When C15 ScAl2 (space group No. 227) is calculated with r²SCAN0, the unit cell volume is 429.4 Å³ and the number of atoms in the cell is 24.

When SrB4O7 (space group No. 31) is calculated with revTPSS, the volume of the conventional unit cell (24 atoms) is 202.6 Å³ and the volume per atom is 8.440 Å³.

When Rb3NaHg2H8 (space group No. 164) is calculated with DFT-r2SCAN, the cell volume V is 264.3 Å³ and the number of formula units Z is 1.

When K4BrCl3 (space group No. 221) is calculated with DFT-PBEsol, the cell volume is 253.6 Å³ and the number of formula units Z is 1.

When TaSi (space group No. 13) is calculated with DFT-r2SCAN, the unit cell volume is 1102 Å³ and the number of atoms in the cell is 72.

We ran r²SCAN+U+rVV10 on CoSnF7 (space group No. 2) and found that its unit cell volume is 222.7 Å³ and its number of formula units Z is 2.

We ran DFT-r2SCAN on ordered In0.375Ga0.125Al0.5Sb0.125As0.875 (space group No. 6) and found that its volume of the conventional unit cell is 410.2 Å³, its number of atoms in the cell is 16 and its volume per atom is 25.63 Å³.

We ran DFT-r2SCAN on FrK2Cu3Sb2 (space group No. 166) and found that its unit cell volume (hexagonal axes, Z = 3) is 733.1 Å³ and its volume per atom is 30.55 Å³.

When InAl4AsSb3P (space group No. 8) is calculated with DFT-r2SCAN, the unit cell volume is 544.4 Å³ and the number of formula units Z is 2.

When Y6ScAlN8 (space group No. 10) is calculated with PET-OMAD-S (machine-learned potential), the unit-cell volume is 210.7 Å³, the number of formula units Z is 1 and the volume per atom is 13.17 Å³.

We ran DFT-r2SCAN on CsCl-type AgLi (space group No. 221) and found that its conventional cell volume is 31.11 Å³ and its number of formula units Z is 1.

We ran DFT-HSE06 on Cs3K2AuAs2 (space group No. 166) and found that its cell volume (hexagonal axes) is 890.3 Å³ and its number of formula units Z is 3.

We ran r²SCAN+rVV10 on BiCuOTe (space group No. 129) and found that its conventional cell volume (Z = 2) is 153.7 Å³ and its volume per atom is 19.21 Å³.

When Na2FeO4 (space group No. 63) is calculated with DFT-PBEsol, the unit-cell volume is 380.3 Å³ and the number of formula units Z is 4.

We ran r²SCAN+rVV10 on zinc-blende GaBi (space group F-43m) and found that its volume of the unit cell is 252.2 Å³ and its number of formula units Z is 4.

We ran DFT-PBE on Pb2HfSnO6 (space group No. 123) and found that its unit-cell volume (Z = 1) is 142.0 Å³.